DFT results

formula & symmetry & theory & result \\
\hline
NaNi3GaO5 & R3m & r²SCAN & formation enthalpy -1.43 eV per atom \\
fluorite-type ScH$_2$ & - & GGA-PBE & net magnetization 0.00 μ_B/atom \\